First-principles data

When the point defect V_In⁰ in indium orthoniobate (P2/c) (24-atom simulation cell) is calculated with r²SCAN (remark: doubtful), the maximum site-projected spin moment is 1.046 μ_B.
When CdAlInSe4 (I-4) is calculated with DFT-LDA, the c33 is 55.73 GPa, the c44 is 28.22 GPa, the max. Γ phonon freq. (computed cell) is 374.1 cm^-1, the energy relative to the composition-weighted average of CdAl2Se4 and CdIn2Se4 in their I-4 forms is -2.147 meV atom⁻¹, the Poisson's ratio νH in the Hill approximation is 0.275 and the vL (polycrystal) is 3.516 km/s.
When Sr3Ca2SnS6 (P1) is calculated with HSE, the calculated direct gap Eg^dir is 2.74 eV.
We ran r²SCAN on HfZrPdH2 (I4mm) and found that its mean atomic volume is 12.7 Å^3/atom.
We ran GGA-PBEsol on MgGeN2 (P3m1) (+1.6% biaxial strain in the (0001) plane) (remark: without LO-TO splitting) and found that its maximum zone-center phonon frequency (no LO-TO splitting) is 801 cm^-1.
When SrFI (P4/nmm) is calculated with GGA-PBEsol (remark: without LO-TO splitting), the maximum zone-center phonon frequency (no LO-TO splitting) is 289 cm^-1.
When Al2SeS (R3m) is calculated with rev-vdW-DF2, the lowest zone-centre optic mode frequency (negative when imaginary) is 75.28 cm^-1, the mean phonon thermal conductivity κph at a temperature of 300 K is 20.65 W/(m·K), the lattice thermal conductivity perpendicular to the c axis at 300 K is 29.86 W/(m·K), the c-axis κ_lat at 300 K is 2.240 W/(m·K) and the lattice thermal conductivity (κxx + κyy + κzz)/3 at 300 K with one isotope per element is 21.88 W/(m·K).
We ran r2SCAN+rVV10 with independent particles and HSE06's gap on rubidium germanium triiodide (R3c) and found that its high-frequency dielectric constant ε∞ in the independent-particle approximation is 6.65, its polarization anisotropy of the absorption onset is 0.14 eV and its α at λ = 589 nm is 10.29 per μm.
We ran GGA-PBEsol on TiSiC2 (P3m1) (+1% uniaxial deformation along [0001]) and found that its mean lateral strain ε_lat is -0.283 %.
We ran optB86b-vdW on zinc-blende cadmium monoxide and found that its calculated E_gap (HOMO-LUMO) is 0.000 eV.
We ran GGA-PBE on Ni4Al4SnSi (P3m1) and found that its mean atomic volume is 14.3 Å^3/atom.
We ran RPBE on Mg3B5C (Amm2) and found that its average DOS within approximately ±0.2 eV of the Fermi level is 0.152 states/eV per atom.
We ran PBE+D3(BJ) on a two-dimensional structure of 2H-tantalum disulphide (thickness of 2 layers) and found that its cleavage energy is 0.55 J m-2.
We ran PET-OMat-S (machine-learned potential) on indium monophosphide (P63mc) (lattice parameters set to InAs values) and found that its lowest zone-centre optic mode frequency (negative when imaginary) is 58.75 cm^-1.
We ran MACE-MPA-0 (machine-learned potential) on MoAu3 (Fm-3m) (remark: not the ground state) and found that its mean atomic volume is 17.5 Å^3/atom.
When InGeBr3 (R-3) is calculated with optB86b-vdW, the net spin moment is 0.00 μ_B/atom.
We ran GGA-PBE on ScReSi (P-62m) and found that its E_f is -0.59 eV/atom.
When a two-dimensional structure of tantalum(IV) selenide (P63/mmc) (thickness of 3 layers) is calculated with PBE+D3(BJ), the cleavage energy is 0.57 J m-2.
When NiPdAs4 (P21/c) is calculated with r2SCAN+rVV10, the spin polarization P of the electric current (P < 0 for minority spin) is 0.0 %, the Fermi speed is 4.01 10⁵ m/s, the min. plasma freq. over all directions is 2.08 eV, the ρλ figure of merit is 42.9 10⁻¹⁶ Ω m², the product of bulk resistivity and mean free path along the most favourable axis is 40.4 10⁻¹⁶ Ω m² and the highest ρλ among the transport axes is 47.5 10⁻¹⁶ Ω m².
When NiSi2P3 (Cmc21) is calculated with r²SCAN, the mean atomic volume is 17.1 Å^3/atom.
When AsF5 (Pmmn) is calculated with r2SCAN+D4, the net spin moment is 0.00 μ_B/atom.
We ran r²SCAN on LaRh4Be6 (P-6m2) and found that its calculated density is 7.11 g/cm^3, its energy of cohesion is 4.72 eV/atom and its D(EF) is 0.391 per eV per atom.
We ran r²SCAN on LiBaP7 (Ama2) and found that its mean atomic volume is 25.0 Å^3/atom.
We ran r2SCAN+U on MnAuF5 (C2/c) and found that its calculated density is 5.43 g/cm^3, its E_hull (compound itself excluded from the hull) is 51 meV atom⁻¹ and its D(EF) is 0.11 per eV per atom.